DFT results

formula; space group; method; unit-cell volume (8 atoms) [Å³]
orthorhombic CuLaC₂; Amm2; DFT-PBEsol; 112.2